{"compound": "La₂CuZn₃", "space_group": "Fmmm", "method": "DFT-r2SCAN", "shortest Cu–Zn distance [Å]": 2.60, "shortest La–Zn distance [Å]": 3.18}
{"compound": "Rb3CeSc2S6", "space_group": "C2/m", "method": "r2SCAN+rVV10", "shortest Sc–S distance [Å]": 2.64, "shortest Ce–S distance [Å]": 2.83, "shortest Rb–S distance [Å]": 3.19}
{"compound": "CuMgCoO₄", "space_group": "Imma", "method": "r2SCAN+U", "shortest Co–O distance [Å]": 1.91, "shortest Mg–O distance [Å]": 1.94, "shortest Cu–O distance [Å]": 1.97}
{"compound": "Ti₄AlSiN₂", "space_group": "P6̄m2", "method": "DFT-r2SCAN", "shortest Ti–N distance [Å]": 2.07, "shortest Ti–Si distance [Å]": 2.64, "shortest Ti–Al distance [Å]": 2.82}
{"compound": "ZnIn", "space_group": "P63/mmc", "method": "DFT-r2SCAN", "smallest zinc–zinc separation d_min [Å]": 2.53, "shortest Zn–In distance [Å]": 2.83}
{"compound": "SrPt₂Zn₉", "space_group": "I4₁/amd", "method": "DFT-r2SCAN", "shortest Pt–Zn distance [Å]": 2.59, "shortest Sr–Zn distance [Å]": 3.35}
{"compound": "RhPd5In6", "space_group": "Cmmm", "method": "DFT-r2SCAN", "shortest Rh–In distance [Å]": 2.79, "shortest Pd–In distance [Å]": 2.80}
{"compound": "Sr₃AlP₃", "space_group": "Pnma", "method": "r2SCAN+rVV10", "shortest Al–P distance [Å]": 2.39, "shortest Sr–P distance [Å]": 2.96}
{"compound": "Ti₅Nb₅Mo₂", "space_group": "C2/m", "method": "DFT-r2SCAN", "shortest Ti–Mo distance [Å]": 2.68, "shortest Nb–Mo distance [Å]": 2.69, "shortest Ti–Nb distance [Å]": 2.78, "smallest niobium–niobium separation d_min [Å]": 2.79}
{"compound": "C₃₀H₂₂Fe₂N₄O₄", "space_group": "P1̄", "method": "r2SCAN+rVV10", "shortest H–C distance [Å]": 1.08, "shortest C–O distance [Å]": 1.17, "shortest N–C distance [Å]": 1.19, "shortest Fe–C distance [Å]": 2.02}
{"compound": "PdPt₂In₄", "space_group": "R3̄m", "method": "DFT-r2SCAN", "shortest Pt–In distance [Å]": 2.69, "shortest Pd–Pt distance [Å]": 2.77}
{"compound": "LaCo₂Al", "space_group": "R3̄m", "method": "DFT-r2SCAN", "shortest Co–Al distance [Å]": 2.44, "shortest La–Co distance [Å]": 2.76}
{"compound": "CaHf₄N₆", "space_group": "Cmcm", "method": "DFT-r2SCAN", "shortest Hf–N distance [Å]": 2.00, "shortest Ca–N distance [Å]": 2.35}
{"compound": "C9H12BNO4", "space_group": "P21", "method": "r2SCAN+rVV10", "shortest H–O distance [Å]": 0.97, "shortest H–N distance [Å]": 1.03, "shortest C–H distance [Å]": 1.08, "shortest C–O distance [Å]": 1.25, "shortest B–O distance [Å]": 1.35, "smallest carbon–carbon separation d_min [Å]": 1.39}
{"compound": "UCo", "space_group": "I2₁3", "method": "DFT-r2SCAN", "shortest U–Co distance [Å]": 2.58}
{"compound": "CsNdTe2", "space_group": "R-3m", "method": "r2SCAN+rVV10", "shortest Nd–Te distance [Å]": 3.19, "shortest Cs–Te distance [Å]": 3.79}
{"compound": "FePd5", "space_group": "R32", "method": "DFT-r2SCAN", "smallest palladium–palladium separation d_min [Å]": 2.73, "shortest Fe–Pd distance [Å]": 2.74}
{"compound": "AgTiO3", "space_group": "P-1", "method": "DFT-r2SCAN", "shortest Ti–O distance [Å]": 1.79, "shortest Ag–O distance [Å]": 2.01}
{"compound": "Hf₄C₃N", "space_group": "Pm3̄m", "method": "DFT-r2SCAN", "shortest Hf–C distance [Å]": 2.31, "shortest Hf–N distance [Å]": 2.31}
{"compound": "ZrCr₃Ge₂", "space_group": "P6₃/mmc", "method": "DFT-r2SCAN", "shortest Cr–Ge distance [Å]": 2.49, "smallest chromium–chromium separation d_min [Å]": 2.54, "shortest Zr–Ge distance [Å]": 2.83}
{"compound": "FeInO₃", "space_group": "R3̄", "method": "r2SCAN+U", "shortest Fe–O distance [Å]": 1.99, "shortest In–O distance [Å]": 2.11}
{"compound": "CaMg14VO16", "space_group": "Pmmm", "method": "r2SCAN+U", "shortest Mg–O distance [Å]": 2.00, "shortest V–O distance [Å]": 2.07, "shortest Ca–O distance [Å]": 2.14}
{"compound": "CaTi4O9", "space_group": "P4/n", "method": "DFT-r2SCAN", "shortest Ti–O distance [Å]": 1.66, "shortest Ca–O distance [Å]": 2.39}
{"compound": "Na2Ta2SeS3", "space_group": "P3m1", "method": "DFT-r2SCAN", "shortest Ta–S distance [Å]": 2.50, "shortest Ta–Se distance [Å]": 2.60, "shortest Na–S distance [Å]": 2.79}